DFT results

formula  space group  theory  result
CuAu-ordered AlGaN2  -  PBE  unit cell volume 44.79 Å³; number of formula units Z 1; volume per atom 11.20 Å³
L12 Pd3Fe  Pm-3m, cubic  r2SCAN  unit cell volume 58.01 Å³; number of atoms in the cell 4
Sr3RuFe2O9  P4/mmm, tetragonal  SevenNet-l3i5 (machine-learned potential)  cell volume V (Z = 1) 184.4 Å³
antifluorite dimagnesium plumbide  -  PET-OMAD-S (machine-learned potential)  unit cell volume (12 atoms) 318.1 Å³
caesium hexafluoroarsenate (CsAsF6)  R-3, rhombohedral  r2SCAN  volume of the unit cell (hexagonal axes, 24 atoms) 407.0 Å³; volume per atom 16.96 Å³
Au2CdSiS4  I-42m, tetragonal  HSE06  cell volume (Z = 2) 351.4 Å³; volume per atom 21.97 Å³
Sc2AuZn  P4/mmm, tetragonal  r2SCAN  conventional cell volume 75.51 Å³; number of atoms in the cell 4; volume per atom 18.88 Å³
B5P3Sb2  R3m, rhombohedral  PET-MAD-S 1.6 (machine-learned potential)  unit-cell volume (hexagonal axes) 424.8 Å³; number of formula units Z 3
NiPS4  P42/mcm  r2SCAN  unit cell volume (Z = 2) 339.8 Å³
AgPd2Te3Se3  R3, rhombohedral  LDA  volume of the conventional unit cell (hexagonal axes) 575.9 Å³; number of formula units Z 3; volume per atom 21.33 Å³
MnSc2HfSe6  R3  r²SCAN+rVV10  volume of the unit cell (hexagonal axes, Z = 3) 708.0 Å³
Cs2NaGaF6  P-3m1, trigonal  r2SCAN  unit cell volume (Z = 1) 190.7 Å³; volume per atom 19.07 Å³
ZrNi2Zn3  P6/mmm, hexagonal  PET-OMat-S (machine-learned potential)  cell volume (Z = 1) 86.32 Å³; volume per atom 14.39 Å³
SiC  P63/mmc  PBEsol  conventional cell volume 33.60 Å³; number of atoms in the cell 4; volume per atom 8.401 Å³
B1 vanadium(IV) carbide  -  PBEsol  unit cell volume 70.40 Å³; number of formula units Z 4; volume per atom 8.800 Å³
Cu2S  Pn-3m  revPBE  cell volume 127.3 Å³; number of atoms in the cell 6
SnHf2TiO8  P3m1, trigonal  MACE-MPA-0+D3(BJ) (machine-learned potential)  volume of the conventional unit cell 344.1 Å³; number of formula units Z 1
GaAl2N3  P-3m1, trigonal  r2SCAN  cell volume V 51.70 Å³; number of atoms in the cell 6
cadmium(II) telluride (CdTe)  -  PET-OMat-S+D3(BJ) (machine-learned potential)  volume of the unit cell 277.8 Å³; number of atoms in the cell 8
Ru2PdAl3  Cmmm, orthorhombic  r2SCAN  unit-cell volume (Z = 2) 161.3 Å³; volume per atom 13.44 Å³
Cs2Cu(SeO4)2  P-1, triclinic  r2SCAN  unit cell volume (Z = 1) 275.2 Å³
Al6N5P  P3m1, trigonal  PET-MAD-S 1.6 (machine-learned potential)  cell volume 140.1 Å³; number of atoms in the cell 12
fluorite-type SnO2  Fm-3m  rev-vdW-DF2  cell volume (12 atoms) 139.9 Å³
nickel monogermanide (NiGe)  P6/mmm, hexagonal  PBEsol  cell volume (Z = 3) 82.80 Å³